First-principles data

According to r²SCAN, RhPt$_{2}$ (No. 164) has a colour CIELAB (L*) of 90, a colour CIELAB (a*) of 1, a colour CIELAB (b*) of 3 and a colour CIELAB (C*) of 3. At the r²SCAN level, NbV$_{3}$W$_{2}$ (No. 65) shows a colour CIELAB (L*) of 80, a colour CIELAB (a*) of -1, a colour CIELAB (b*) of 1 and a colour CIELAB (C*) of 1. At the r²SCAN level, Zr6AuGa (Pm-3) shows a colour CIELAB (L*) of 86, a colour CIELAB (a*) of 2, a colour CIELAB (b*) of 7 and a colour CIELAB (C*) of 7. At the r²SCAN level, Sc$_{2}$PO (No. 166) shows a colour CIELAB (L*) of 62, a colour CIELAB (a*) of 7, a colour CIELAB (b*) of -4 and a colour CIELAB (C*) of 8.